DFT results

trigonal Mo1 N5 Ta2 W2 (P3m1)
functional: DFT-HSE06
unit cell volume: 102.7 Å³
number of atoms in the cell: 10
volume per atom: 10.27 Å³

cubic F6 Mg1 Na1 Rb2 (Fm-3m)
functional: DFT-PBEsol
unit cell volume (40 atoms): 609.8 Å³

Pt2Ni2SiGe3 (I4mm)
functional: DFT-PBEsol
unit cell volume: 224.3 Å³
number of atoms in the cell: 16

trigonal cesium hexafluoroplatinate(IV) (P-3m1)
functional: optB88-vdW
unit cell volume: 165.6 Å³
number of formula units Z: 1
volume per atom: 18.40 Å³

tetragonal Ag1 Zn2 Zr3 (P4/mmm)
functional: r2SCAN+rVV10
unit cell volume: 112.3 Å³
number of atoms in the cell: 6

monoclinic Au4 Ca1 Sr1 Y2 Zn4 (C2/m)
functional: MACE-MPA-0 (machine-learned potential)
unit cell volume: 550.2 Å³
number of atoms in the cell: 24

rock-salt rubidium iodide (Fm-3m)
functional: DFT-PBE
unit cell volume: 420.0 Å³
number of formula units Z: 4

orthorhombic barium bromate (Fdd2)
functional: r2SCANh
unit cell volume (Z = 8): 1297 Å³